PBEsol, with HSE06's band energies predicts that 2H-MoS₂ [P6₃/mmc, hexagonal] (carriers: electrons) has an acoustic-phonon resistivity share ρac/ρ for electrons (nearest 5%) of 20 % and an n-type density-of-states effective mass from HSE06 bands of 2.97 m_0.
r2SCAN gives Sc₂PtIn [P4/mmm, tetragonal] a volume-specific absorption cross-section σ_abs/V of a small sphere in H₂O (400–700 nm) of 19 μm²/μm³ and a volume-specific absorption cross-section σ_abs/V of a small sphere in H₂O (700–1350 nm) of 7.0 μm²/μm³.
r2SCAN + spin-orbit coupling predicts that SnGeS₂ [Pmc2₁, orthorhombic] (remark: The undoped crystal's own electrons and holes change the coefficient by 10 μV/K or more up to 10¹⁸ per cm³ at 900 K, and the second set's often at heavier doping and lower temperature too. Those values hang on the gap, and on giving electrons and holes the same relaxation time. r2SCAN usually makes a gap too narrow. HSE06 gives these bands a gap of 1.28 eV) has an undoped a-axis Seebeck coefficient at 600 K of 280 μV K⁻¹, an undoped a-axis Seebeck coefficient at 900 K of 140 μV K⁻¹, an intrinsic b-axis thermopower at 600 K of -384 μV K⁻¹, an intrinsic b-axis thermopower at 900 K of -394 μV K⁻¹, a thermoelectric power of the undoped crystal parallel to the c axis at 600 K of -486 μV K⁻¹ and a thermoelectric power of the undoped crystal parallel to the c axis at 900 K of -343 μV K⁻¹.
HSE06 predicts that Cs₂Zn₃F₈ [C2/m, monoclinic] has a calculated Eg of 6.52 eV.